1. monoclinic LuV6S8 in P2/m: r2SCAN meta-GGA shear modulus of elasticity 56 GPa, Young's modulus of elasticity 136 GPa
2. C12H12Cl4N2O2Pu in P-1: r2SCAN+rVV10 C44 10.2 GPa, C55 14.8 GPa, C66 11.2 GPa, C14 -4.8 GPa, C15 -15.0 GPa, C16 12.3 GPa
3. cubic MgTaRuRh in F-43m: r2SCAN meta-GGA calculated fundamental gap including spin–orbit effects 0.00 eV
4. luzonite-type InGa3P4 in P-43m: HSE06 hybrid DFT high-frequency dielectric constant ε_∞ 9.04, optical index n 3.01, optical birefringence 0.000, optical reflectivity at photon energies below E_g 0.251, electronic polarizability 30.0 Å³ per formula unit
5. rhombohedral Zr3Fe7Co2 in R-3m: r2SCAN meta-GGA net magnetic moment μ 1.4 μB/atom
6. monoclinic ThI3Cl in C2/m: HSE06 hybrid DFT calculated smallest valence-to-conduction band separation at the same k-point 3.53 eV, calculated fundamental gap including spin–orbit effects 3.32 eV, calculated min. direct gap (incl. SOC) 3.44 eV
7. orthorhombic K2CuP in Cmcm: r2SCAN+rVV10 effective hole mass along the crystallographic c axis 2.5 mₑ, hole effective mass along the b axis 2.8 mₑ, effective hole mass parallel to a 5.0 mₑ
8. tetragonal Ba2IrAgC in P4/mmm: DFT (PBEsol) incompressibility 62 GPa